According to r2SCAN+rVV10, monoclinic Ba3Sn2Bi2 [C2/m, No. 12] has a volume of 39.2 Å³/atom.
At the GFN1-xTB (tight binding) level, tetragonal Ga6P2As3Sb [P-4m2, No. 115] (ε_biax = +1% in the (001) plane) shows a volume of 24.5 Å³/atom.